formula & space group & method & average ion-clamped dielectric constant \\
\hline
CaV2O6 & C2/m & r2SCAN & 3.74 \\
Nb2Ir2InSb & I-42d & r2SCAN & 20.38 \\